Calculated properties

Tl3SbS3 (R3m) / HSE06 + spin-orbit coupling / intrinsic carrier density at 900 K: 7.6e+15 cm^-3
HgTl2GeTe4 (I-42m) / r2SCAN + spin-orbit coupling (remark: The undoped crystal's own electrons and holes change the coefficient by 10 μV/K or more up to 10¹⁹ per cm³ at 300 K, up to 10²⁰ at 600 K and up to 10²⁰ at 900 K, and the second set's often at heavier doping and lower temperature too. Those values, of which some even have their sign reversed, hang on the gap, and on giving electrons and holes the same relaxation time. r2SCAN usually makes a gap too narrow. HSE06 gives these bands a gap of 0.32 eV) / intrinsic carrier density at room temperature: 1.1e+18 cm^-3 / intrinsic carrier density at 600 K: 8.8e+18 cm^-3 / intrinsic carrier density at 900 K: 2.7e+19 cm^-3